When Sn3SiO8 in Pmmm is calculated with rigid-ion Morse (force field), the cell volume V is 132.7 Å³ and the number of formula units Z is 1.
When Pb3BeS4 in P4/mmm, tetragonal is calculated with r2SCAN, the conventional cell volume (8 atoms) is 198.4 Å³.